Values from experiment

BeO (high-temperature tetragonal, rutile-related, P42/mnm, Z = 4, 2373 K) | measured | volume of the unit cell 61.82 Å³, or 7.73 Å³ per atom
CaO2 (C11, I4/mmm, Z = 2) | measured | volume of the unit cell 74.61 Å³, or 12.43 Å³ per atom